Calculated properties

Q: What does evGW0@r2SCAN give for rhombohedral Mg3Hg2Se5 (space group R3m)?
A: The theoretical smallest direct gap is 1.432 eV.

Q: What does HSE12 give for a (110) film of KNa2P (about 8 Å thick (on the ordered crystal's own axes))?
A: The theoretical smallest direct gap is 0.800 eV.

Q: What does DFT-PBEsol give for trigonal Ba2SrZr2SnO9 (space group P-3m1)?
A: The theoretical smallest direct gap is 4.116 eV.

Q: What does HSE06+D3(BJ) give for ZrTi2Se6 (space group C2/m) (remark: doubtful)?
A: The theoretical smallest direct gap is 0.422 eV.